* Ca4AgAu3P4 [#44]: DFT (PBEsol) unit cell volume (24 atoms) 485.5 Å³
* TlSrCl3 [#63]: r2SCAN+rVV10 cell volume V (Z = 4) 604.8 Å³
* TiTa2 [I4/mmm]: DFT (r2SCAN) volume of the unit cell 106.5 Å³, number of atoms in the cell 6
* Sn3Sb2Te6 [#166]: r2SCAN+rVV10 unit cell volume (hexagonal axes) 1067 Å³, number of formula units Z 3
* Au3Sb(NO2)4(NO3)16 [P-1]: HSE06+D3 cell volume 1066 Å³, number of atoms in the cell 80, volume per atom 13.32 Å³
* V4MnIr5 [#123]: MACE-MPA-0 (machine-learned potential) unit cell volume (10 atoms) 138.7 Å³
* Hf3Sn2S8 [#12]: DFT (r2SCAN) volume of the conventional unit cell 647.4 Å³, number of formula units Z 2, volume per atom 24.90 Å³
* HfPtGe [#62]: PET-MAD-S 1.6 (machine-learned potential) volume of the unit cell 201.5 Å³, number of atoms in the cell 12
* Cr3Ni12Zn [#123]: DFT (r2SCAN) unit cell volume (Z = 1) 175.5 Å³
* ZrTi6Sn4 [#194]: r2SCAN+rVV10 cell volume 426.1 Å³, number of formula units Z 2
* LaIBr2 [#36]: optB86b-vdW unit-cell volume (Z = 4) 543.6 Å³, volume per atom 33.98 Å³
* Rb4PuO5 [#87]: DFT (r2SCAN) unit-cell volume 466.4 Å³, number of formula units Z 2
* K2Sb2STe2Se [P1]: hybrid DFT (HSE06) unit-cell volume 299.2 Å³, number of formula units Z 1
* SrCu2Ga2 [#139]: DFT (r2SCAN) conventional cell volume 189.8 Å³, number of atoms in the cell 10
* Th7Ni3 [P63mc]: DFT (r2SCAN) unit-cell volume 517.8 Å³, number of atoms in the cell 20
* CuMgS4 [#14]: DFT (r2SCAN) cell volume V 214.4 Å³, number of formula units Z 2, volume per atom 17.87 Å³
* Ta2CrCN2 [P-6m2]: PET-OMat-S (machine-learned potential) conventional cell volume (Z = 1) 61.71 Å³
* RbCaF3 [#62]: DFT (r2SCAN) unit cell volume 349.8 Å³, number of atoms in the cell 20
* BaIn2Ga2 [#139]: DFT (LDA) conventional cell volume 241.6 Å³, number of atoms in the cell 10
* Cu2ZnO3 [#59]: r2SCAN+U unit cell volume (Z = 2) 122.2 Å³
* BaNCSCl [#11]: DFT (r2SCAN) cell volume 234.7 Å³, number of formula units Z 2
* BaZnBi2 [#139]: MACE-MPA-0 (machine-learned potential) (remark: doubtful: it relaxed to a cell whose proportions differ from the given one's by over 8%) conventional cell volume (Z = 4) 528.9 Å³
* Pt4Pd6LiZn [#139]: BEEF-vdW cell volume V (24 atoms) 365.6 Å³
* MnPt2Au [I4/mmm]: DFT (r2SCAN) volume of the unit cell (8 atoms) 125.0 Å³
* ordered Ba0.5Ca0.5TiO3 [#99]: MACE-MPA-0 (machine-learned potential) volume of the unit cell (10 atoms) 127.9 Å³, volume per atom 12.79 Å³
* WNbGe2 [P-6m2]: PET-OMAD-S (machine-learned potential) unit cell volume 64.91 Å³, number of atoms in the cell 4
* Pb3HgS4 [P3m1]: DFT (PBEsol) unit cell volume 251.5 Å³, number of formula units Z 1
* 1T-NbTe2 [#164]: PBE+D3(BJ) cell volume V (3 atoms) 75.32 Å³
* Ba2InO4 [#139]: DFT (r2SCAN) volume of the conventional unit cell (Z = 2) 237.2 Å³
* SnGeC [F222]: DFT (r2SCAN) volume of the conventional unit cell 452.3 Å³, number of atoms in the cell 24, volume per atom 18.85 Å³
* YBe2(BO3)2(OH)·H2O [#1]: r2SCAN+rVV10 unit cell volume 147.4 Å³, number of formula units Z 1
* Co2PdNiGe4 [#6]: PET-OMat-S (machine-learned potential) volume of the conventional unit cell (8 atoms) 113.4 Å³